Computed values

- Fe3NiSi4 (R3), at 2.5 GPa: PBEsol+DMFT Sommerfeld coefficient γ 34.568 mJ/(mol K²)